Simulation summary

Within r2SCAN, La2Ir4InSi3 (space group P-4m2) is found to have an absorption cross section per particle volume (C_abs/V) for a small sphere immersed in water, 400 to 700 nm of 15 μm²/μm³ and an absorption cross section per particle volume (C_abs/V) for a small sphere immersed in water, 700 to 1350 nm of 5.5 μm²/μm³.